Simulation summary

We ran PBE+U on CaCo3Ti4O12 in Im-3 and found that its total spin moment is 9.0 μB/formula unit.
We ran r²SCAN on VIr2Zn2 in Cmmm, #65 and found that its magnetic moment per formula unit is 0.00 μB.
When Mg4CuIn3 in P4/mmm, #123 is calculated with r²SCAN, the total magnetic moment is 0.00 μB per formula unit.
When Co8Fe4AlSi3 in Pm-3m, #221 is calculated with TASK (remark: another spin order may be lower), the total spin moment is 23.00 μB/formula unit.